Simulation summary

| Crystal | Symmetry | System | Theory | Remark | Result |
|---|---|---|---|---|---|
| ZrO2 | P42/nmc | Al on Zr's site | r²SCAN with HSE06 band edges | - | (2+/+) thermodynamic transition level above the valence band edge 1.13 eV; (2+/+) thermodynamic transition level below the conduction band edge 4.58 eV; (+/-) thermodynamic transition level above the valence band edge 1.43 eV; (+/-) thermodynamic transition level below the conduction band edge 4.27 eV |
| V2CoNi2Si4 (vanadium cobalt nickel silicide) | P3m1, trigonal | - | SCAN | - | heat of formation -0.2 eV per atom |
| Ru2Si on Si(001), with segregated W | - | - | r²SCAN with HSE06 band edges | this method failed its lab check | φ_Bn 0.72 eV; φ_Bp 0.40 eV |
| tetragonal Cu2ZnGeSe4(001) with a tetragonal CaHCl(001) overlayer | - | - | r²SCAN+rVV10 with HSE06 band edges | - | valence-band edge of CaHCl above that of Cu2ZnGeSe4 -2.10 eV; conduction-band edge of CaHCl above that of Cu2ZnGeSe4 2.03 eV |
| BaAl2Se4 | Cccm | - | r²SCAN+rVV10 and r²SCAN | - | band center of the strongest IR absorption 327 cm-1; IR intensity of the most intense mode 771 km/mol; total infrared absorption intensity 1927 km/mol; highest infrared-active longitudinal optical mode frequency 410 cm-1 |
| Zn2Ni3O8 (zinc nickel oxide) | C2/m, monoclinic | - | strained cells' stresses (r²SCAN+U) | - | P-wave modulus M as provided to AMSET 248 GPa |
| Sc3CoGa5 intermetallic | P-62m, hexagonal | - | r2SCAN | - | DOS at the Fermi level 0.32 per eV per atom |
| Ca2TaN3 | Cmce | - | r2SCAN | - | electronic band gap at the r2SCAN level without SOC 2.41 eV |
| Hf2TiNi2Rh2As4 | Pm, monoclinic | - | r2SCAN | - | u_rms(As) along a at 298 K 0.072 Å; rms displacement of As along the b axis at 298 K 0.070 Å; root-mean-square displacement of arsenic along the c axis at 298 K 0.074 Å |
| Y2PdCu4Ga3 | P-4m2 | - | r2SCAN | - | R(450 nm) 46 %; R(550 nm) 61 %; R(633 nm) 73 %; R(650 nm) 75 % |
| Y4PdAu2Zn intermetallic | R-3m, rhombohedral | - | HSE06 | - | B_0 82 GPa |
| BaPt2Al5 intermetallic | Immm, orthorhombic | - | r2SCAN | - | unscreened plasma energy of the conduction electrons 4.77 eV; lowest principal unscreened plasma frequency 3.96 eV; lowest plasmon energy 13.15 eV; plasmonic figure of merit −ε′/ε″ at 633 nm 0.33; solar absorptance α_s (opaque) 41 %; daylight transmittance of a 10 nm film 31 % |